Task: estimate the DD-r2SCANH result for PbB2O4 (Cccm).
Answer: onset of strong absorption (10 per μm) 5.250 eV, reflectance at 589 nm 9.111 %, refractive index at 589 nm 1.865, extinction coefficient at 589 nm 0.000, refractive index at 193 nm 2.177 and extinction coefficient at 193 nm 0.354

Q: What does r²SCAN give for Cd3HgS4 (cadmium mercury sulfide) (R3m) (biaxial ε∥ = +3%, (11-20) plane)?
A: The onset of strong absorption (10 per μm) is 2.529 eV, the reflectance at 589 nm is 20.23 %, the refractive index at 589 nm is 2.591, the extinction coefficient at 589 nm is 0.312, the refractive index at 193 nm is 2.170 and the extinction coefficient at 193 nm is 1.655.

Task: estimate the r²SCAN result for SrCaTi2O6 (strontium calcium titanium oxide) (P4/mmm) (superlattice with 2/2 periodicity).
Answer: onset of strong absorption (10 per μm) 3.123 eV, reflectance at 589 nm 18.70 %, refractive index at 589 nm 2.524, extinction coefficient at 589 nm 0.000 and refractive index at 193 nm 1.725

Q: What does LC-ωPBE give for Cu2SiSe3 (Cc)?
A: The onset of strong absorption (10 per μm) is 6.197 eV, the reflectance at 589 nm is 15.35 %, the refractive index at 589 nm is 2.289, the extinction coefficient at 589 nm is 0.000, the refractive index at 193 nm is 3.186 and the extinction coefficient at 193 nm is 0.322.